Calculated properties

Calculations on NbHS$_2$ [P6$_3$/mmc, #194] with rev-vdW-DF2 yield a net spin moment of 0.00 Bohr magnetons per atom.
Calculations on CaPtO$_3$ [Cmcm, #63] with hybrid DFT (HSE06) yield an enthalpy of formation of -1.62 eV per atom.
With r²SCAN+D4, we obtain for Ge$_2$Te$_3$I$_4$ [C2/m, #12] a theoretical bandgap energy of 1.02 eV.
With SevenNet-l3i5 (machine-learned potential), we obtain for ordered W$_{0.25}$Mo$_{0.75}$ [P2/m, #10] a softest optical mode frequency at q = 0 (negative if unstable) of 108.8 cm^-1.
Calculations on KSbP$_2$S$_6$ [P2$_1$2$_1$2$_1$, #19] with DFT (r2SCAN) yield an electronic part of the relative permittivity (ε$_{el}$) of 5.73.
Calculations on BaSb$_2$S$_4$ [C2/m, #12] with r²SCAN+rVV10 with independent particles and HSE06's gap, at long wavelengths yield a zero-frequency birefringence at the independent-particle level of 0.436 and a n(0) (IPA) of 3.12.
With r²SCAN+rVV10, we obtain for Tl2HfI6 [P-3] a theoretical bandgap energy of 2.17 eV.
Calculations on Li$_5$SbO$_5$ [C2/m, #12] with hybrid DFT (HSE06) yield a net spin moment of 0.00 Bohr magnetons per atom.
Calculations on CrGe$_3$O$_8$ [Cmmm, #65] with DFT (r2SCAN) yield a volumetric mass density of 5.89 g/cc, an energy relative to the most stable decomposition products of 25 meV per atom and an E$_{coh}$ of 5.04 eV per atom.
With DFT (r2SCAN), we obtain for ordered Hf$_{0.75}$Zr$_{0.25}$ [R3m, #160] a V/N of 22.7 Å³/atom.
Calculations on Sc$_3$Be$_8$P$_8$ [P$\bar{3}$m1, #164] with phonons alone in r²SCAN, at 300 K yield an electron MFP at 300 K from r²SCAN of 9.4 nm.
With strained cells' stresses (r²SCAN+rVV10), we obtain for CaHI [P4/nmm, #129] a P-wave modulus M as provided to AMSET of 48 GPa.